{"compound": "ordered Sc0.125Al0.875N", "space_group": "P3m1", "method": "SCAN", "cell volume (16 atoms) [Å³]": 173.2, "volume per atom [Å³]": 10.83}
{"compound": "CrFe2S4", "space_group": "P-1", "method": "SevenNet-0 (machine-learned potential)", "cell volume V [Å³]": 103.1, "number of formula units Z": 1}
{"compound": "Mg2ScWO6", "space_group": "R3", "method": "PET-OMAD-S (machine-learned potential)", "unit-cell volume (hexagonal axes, Z = 3) [Å³]": 325.4}
{"compound": "Al2InGa3As6", "space_group": "P31m", "method": "DFT (PBEsol)", "volume of the unit cell [Å³]": 285.0, "number of atoms in the cell": 12, "volume per atom [Å³]": 23.75}
{"compound": "Zr8Ni", "space_group": "I4/mmm", "method": "EAM (force field)", "remark": "doubtful: it relaxed to a cell whose proportions differ from the given one's by over 8%", "unit cell volume [Å³]": 389.9, "number of formula units Z": 2}
{"compound": "Cs2Ca2Cl5Br", "space_group": "Cmmm", "method": "DFT (PBEsol)", "cell volume [Å³]": 631.7, "number of formula units Z": 2, "volume per atom [Å³]": 31.59}
{"compound": "Al2Tl2SSe3", "space_group": "P3m1", "method": "optPBE-vdW", "volume of the unit cell (8 atoms) [Å³]": 191.2}
{"compound": "zinc-blende AlAs", "method": "GFN1-xTB (tight binding)", "volume of the unit cell (8 atoms) [Å³]": 173.7}
{"compound": "LaFe9Si4", "space_group": "I4/mcm", "method": "DFT (r2SCAN)", "volume of the unit cell (56 atoms) [Å³]": 757.1, "volume per atom [Å³]": 13.52}
{"compound": "TiGe", "space_group": "P63/mmc", "method": "AM05", "unit cell volume [Å³]": 69.46, "number of formula units Z": 2, "volume per atom [Å³]": 17.36}
{"compound": "BaRh3Cu2", "space_group": "P6/mmm", "method": "DFT (PBEsol)", "cell volume V [Å³]": 101.0, "number of atoms in the cell": 6}
{"compound": "Ga3PAs2", "space_group": "Imm2", "method": "DFT (PBE)", "unit cell volume (Z = 2) [Å³]": 272.4}
{"compound": "Zn2VAs2O9", "space_group": "I4cm", "method": "PBE+U", "unit cell volume (Z = 4) [Å³]": 828.8}
{"compound": "Hf2CO", "space_group": "R-3m", "method": "DFT-LDA", "unit cell volume (hexagonal axes) [Å³]": 140.0, "number of formula units Z": 3}
{"compound": "Mg2RuGa3", "space_group": "R-3m", "method": "DFT-LDA", "cell volume (hexagonal axes, 18 atoms) [Å³]": 284.3}
{"compound": "HfZr2CTe", "space_group": "Pnma", "method": "DFT (r2SCAN)", "unit cell volume (Z = 4) [Å³]": 371.2, "volume per atom [Å³]": 18.56}
{"compound": "FeF3", "space_group": "C2", "method": "r²SCAN+U", "unit cell volume [Å³]": 1702, "number of formula units Z": 32}
{"compound": "Zn4Si3GeO12", "space_group": "Cm", "method": "rigid-ion Morse (force field)", "cell volume [Å³]": 503.3, "number of formula units Z": 2, "volume per atom [Å³]": 12.58}
{"compound": "PtCuSb2", "space_group": "P-3m1", "method": "DFT (PBEsol)", "unit cell volume (4 atoms) [Å³]": 79.38}
{"compound": "Hg2CuSn", "space_group": "Fm-3m", "method": "rev-vdW-DF2", "unit cell volume [Å³]": 360.0, "number of formula units Z": 4}
{"compound": "Li4Mn(PO4)P", "space_group": "P-421m", "method": "hybrid DFT (HSE06)", "cell volume V [Å³]": 261.1, "number of atoms in the cell": 22}
{"compound": "ordered Cd0.5Zn0.5S", "space_group": "R3m", "method": "PBE+U", "cell volume V (hexagonal axes) [Å³]": 277.9, "number of atoms in the cell": 12}
{"compound": "BaN6", "space_group": "P21/m", "method": "hybrid DFT (HSE06)", "unit cell volume [Å³]": 231.0, "number of formula units Z": 2}
{"compound": "LuTiSbO6", "space_group": "P312", "method": "hybrid DFT (HSE06)", "unit cell volume (9 atoms) [Å³]": 109.4}